Calculated properties

Task: estimate the HSE06 result for InAlPSb (Pmm2, #25).
Answer: unit cell volume 216.4 Å³ and number of formula units Z 2

Task: estimate the AM05 result for ordered V3Ge0.5Si0.5 (Pm-3, #200).
Answer: unit cell volume (8 atoms) 102.3 Å³

Q: What does SevenNet-0 (machine-learned potential) give for Hf2V3Rh (R-3m, #166)?
A: The unit cell volume (hexagonal axes, Z = 3) is 297.4 Å³.

Task: estimate the rev-vdW-DF2 result for Sb3GaSe4Te2 (Cm, #8).
Answer: unit cell volume 556.4 Å³, number of atoms in the cell 20 and volume per atom 27.82 Å³

Q: What does r2SCAN+rVV10 give for chalcopyrite MgGeAs2?
A: The unit cell volume (16 atoms) is 390.7 Å³.

Task: estimate the GGA-PBEsol result for Ti2Al5 (C2/m, #12).
Answer: unit cell volume (14 atoms) 221.0 Å³

Q: What does r2SCAN+U give for KMnFeF7 (C2/c, #15)?
A: The unit cell volume (40 atoms) is 596.0 Å³.

Task: estimate the PET-OMAD-S (machine-learned potential) result for BiAsO4 (I41/a).
Answer: unit cell volume 306.0 Å³, number of formula units Z 4 and volume per atom 12.75 Å³

Task: estimate the r²SCAN result for AgAlSe2O8 (C2/m, #12).
Answer: unit cell volume (Z = 2) 310.8 Å³

Q: What does rVV10 give for Co2Al5 (C2/m, #12)?
A: The unit cell volume (14 atoms) is 187.3 Å³.

Task: estimate the PET-OMat-S (machine-learned potential) result for ordered Mg0.4Cd0.6Se0.2S0.8 (Cm, #8).
Answer: unit cell volume 512.3 Å³, number of atoms in the cell 20 and volume per atom 25.62 Å³

Task: estimate the LDA result for rocksalt GaAs (Fm-3m, #225).
Answer: unit cell volume (Z = 4) 146.4 Å³

Task: estimate the PET-MAD-S 1.6 (machine-learned potential) result for Hf2Ir (I4/mcm, #140).
Answer: unit cell volume 234.7 Å³ and number of formula units Z 4

Task: estimate the MS2 result for K2CuNbS4 (Fddd).
Answer: unit cell volume (64 atoms) 1698 Å³

Q: What does CHGNet 0.3.0 (machine-learned potential) give for Hf2TiNbO8 (P2, #3)?
A: The unit cell volume is 161.6 Å³, the number of formula units Z is 1 and the volume per atom is 13.47 Å³.

Task: estimate the SCAN+rVV10 result for NbWV2S5Te3 (Pm, #6).
Answer: unit cell volume (12 atoms) 258.5 Å³